Simulation summary

Task: estimate the r2SCAN meta-GGA result for Ir3Ni [P4/mmm].
Answer: volume of the unit cell 53.54 Å³, number of formula units Z 1 and volume per atom 13.38 Å³